Calculated properties

At the r2SCAN+rVV10 level, HgCdSe2 (#31) shows a non-polar reference's energy above the crystal of 101 meV/atom.